Formula & Symmetry & Method & Linear dichroism of the O K edge [Mb] & Depth of the O K edge's first peak under the conduction band by the Bethe-Salpeter equation [eV] \\
\hline
BaSr3Ti4O12 & P4/mmm & BSE on r2SCAN & 1.31 & 0.2 \\
SrBi$_2$O$_6$ & P-31m & BSE on r2SCAN & 1.63 & 0.6 \\